DFT results

Co₀.₇₅Ti₀.₁₄B₀.₁₁ glass by r2SCAN (remark: a learned potential made the glass) => ρ 7.88 g/cm³
Sr₂Ta₂O₇ (strontium pyrotantalate) (Fd-3m, No. 227), hole carriers by r²SCAN + spin-orbit coupling => S at carrier concentration 1e+18 cm⁻³ and T = 900 K 799 μV K⁻¹, S at carrier concentration 1e+19 cm⁻³ and T = 900 K 601 μV K⁻¹, S at carrier concentration 1e+20 cm⁻³ and T = 900 K 403 μV K⁻¹, S at carrier concentration 1e+21 cm⁻³ and T = 900 K 207 μV K⁻¹
Pu₃Rb₃SbSe₈ (R-3m, No. 166) by HSE06 => calculated energy gap for one spin direction 2.59 eV
Ca₃TeO₆ (calcium orthotellurate) (P2₁/c, No. 14), neodymium incorporated on the calcium sublattice, site 4e at 0.23 0.05 0.74 by r²SCAN with HSE06 band edges => N_unpaired (excluding 4f, q = +1) 0.00, N_unpaired (excluding 4f, q = 0) 1, N_unpaired (excluding 4f, q = -1) 0.00
(001)-oriented Co₈Ca₃Na₂Ge₈ surface (I4/mmm, No. 139), no spin by r²SCAN+rVV10 => surface formation energy 0.36 J/m^2
Sn₂Ca (P-3m1, No. 164) by SG4 (remark: without LO-TO splitting) => highest phonon wavenumber at q = 0 (without LO–TO splitting) 162 cm-1
InRhCa (P-62m, No. 189) by r2SCAN (remark: metallic, and in good metals electrons carry most of the heat) => bulk modulus divided by modulus of rigidity 2.70, longitudinal sound velocity 4.27 km/s, transverse elastic wave velocity vt 2.13 km/s, mean sound speed 2.39 km/s, Debye temperature 255 K, minimum lattice thermal conductivity 0.61 W/mK
C₈H₆O₃W (P2₁/c, No. 14) by r²SCAN+rVV10 => distance to the convex hull 374 meV per atom, energy of cohesion 5.40 eV per atom, mass density 2.75 g/cm³, energy of formation including the spin-orbit interaction -0.248 eV per atom
Ba2InGa3Ge4 (P-4m2) by r2SCAN => PDOS(EF) of barium 5d orbitals per eV per atom of Ba 0.28, PDOS(EF) of indium 5s orbitals per eV per atom of In 0.14, PDOS(EF) of indium 5p orbitals per eV per atom of In 0.28, PDOS(EF) of gallium 4s orbitals per eV per atom of Ga 0.083, PDOS(EF) of gallium 4p orbitals per eV per atom of Ga 0.21, PDOS(EF) of germanium 4s orbitals per eV per atom of Ge 0.051
Ga₃Nb₇ (C2/m, No. 12) by r2SCAN => cell volume per atom 17.0 Å³ per atom
TiAlKO₄ (P31c, No. 159) by r2SCAN => electron effective mass m* 0.98 m_0
HgWN2 (P63/mmc) by GAM => calculated Eg 0.00 eV